tetragonal In2SbAs in I-42d was studied in r²SCAN+rVV10, harmonic, at constant volume, where its harmonic vibrational heat capacity at 298 K calculated with r2SCAN equals 95.6 J/(mol K).
Within r²SCAN, orthorhombic Rh2Sr2Ge in Fdd2 is found to have an energy above the convex hull of 0.0 meV per atom, a cohesive energy of 4.27 eV atom⁻¹, a density of states at the Fermi level of 0.42 per eV per atom, a band value of the electronic specific heat coefficient of 4.95 mJ/(mol K²) and a volumetric mass density of 6.49 g/cm³.
Within PBEsol+DMFT, NbZr5N6 in P4/mmm is found to have a γ of 9.17 mJ/(mol K²).
Within PBEsol with the coupling to phonons, rock salt tantalum(IV) carbide is found to have an electronic heat capacity coefficient γel of 2.55 mJ/(mol K²). In the lab, it shows a Sommerfeld coefficient of 3.2 mJ/(mol K²) (nearly stoichiometric, composition closest to 1:1).
RhGe2 in Fm-3m was studied in PBEsol+DMFT, where its γ equals 2.967 mJ/(mol K²).
Within PBEsol+DMFT, cubic Mn3Ge in Pm-3n is found to have a γ of 46.92 mJ/(mol K²). When Mn3Ge (phase not stated) is measured, the Sommerfeld coefficient is 22.48 mJ/(mol K²) (single crystal, fit over 2-15 K, low-temperature specific heat).
Within r²SCAN, orthorhombic Ru5Nb3 in Cmmm is found to have an energy above the convex hull of 32 meV per atom, a cohesive energy of 6.61 eV atom⁻¹, a density of states at the Fermi level of 0.60 per eV per atom, a band value of the electronic specific heat coefficient of 11.20 mJ/(mol K²) and a volumetric mass density of 10.7 g/cm³.
Within r²SCAN+rVV10, amorphous As24S76 (remark: a learned potential made the glass) is found to have a S_vib(300 K) of 4.02 k_B per atom and a zero-point energy per atom of 39.9 meV per atom.